Computed values

r2SCAN+rVV10 predicts that Bi2MgS4 [Fd-3m, No. 227] has a unit cell volume (56 atoms) of 1448 Å³ and a volume per atom of 25.85 Å³.
DFT-LDA gives Y2AgSi [Amm2] a unit cell volume (Z = 2) of 177.6 Å³ and a volume per atom of 22.20 Å³.